Calculated properties

With PBE, we obtain for orthorhombic tridymite (silicon dioxide) (C222<sub>1</sub>, No. 20) a unit cell volume of 377.1 Å³ and a number of formula units Z of 8.
With PET-OMat-S+D3(BJ) (machine-learned potential), we obtain for MoSTe (P6<sub>3</sub>mc, No. 186) a unit cell volume of 121.8 Å³ and a number of atoms in the cell of 6.
Calculations on YCu<sub>2</sub>ScTeSe<sub>3</sub> (Pm, No. 6) with HSE06 yield a unit cell volume of 381.9 Å³ and a number of atoms in the cell of 16.
With BEEF-vdW, we obtain for Ta<sub>5</sub>Si (Cmmm, No. 65) a unit cell volume (12 atoms) of 209.8 Å³.
With PBE, we obtain for YHfRu2 (P4/mmm) a unit cell volume of 73.24 Å³ and a number of atoms in the cell of 4.
With PBE, we obtain for L21 Ru<sub>2</sub>VGe a unit cell volume of 218.7 Å³, a number of atoms in the cell of 16 and a volume per atom of 13.67 Å³.
Calculations on TiTaNbC3 (P3m1) with MACE-MPA-0 (machine-learned potential) yield a unit cell volume of 65.52 Å³ and a number of atoms in the cell of 6.
Calculations on Na<sub>3</sub>Bi<sub>2</sub>SbTe<sub>6</sub> (C2/m, No. 12) with PBEsol (remark: doubtful: it relaxed to a cell whose proportions differ from the given one's by over 8%) yield a unit cell volume (Z = 2) of 759.8 Å³.
Calculations on O3-type sodium cobalt oxide with PBEsol yield a unit cell volume (hexagonal axes, 12 atoms) of 111.3 Å³.
With r²SCAN, we obtain for pyrochlore Y<sub>2</sub>Os<sub>2</sub>O<sub>7</sub> a unit cell volume of 1058 Å³ and a number of atoms in the cell of 88.
Calculations on MoPtS<sub>4</sub> (P-6m2, No. 187) with GFN1-xTB (tight binding) (remark: doubtful: it relaxed to a cell whose proportions differ from the given one's by over 8%) yield a unit cell volume (6 atoms) of 102.8 Å³.
Calculations on NiZnGaAl (F-43m, No. 216) with SevenNet-l3i5 (machine-learned potential) yield a unit cell volume of 223.3 Å³, a number of atoms in the cell of 16 and a volume per atom of 13.96 Å³.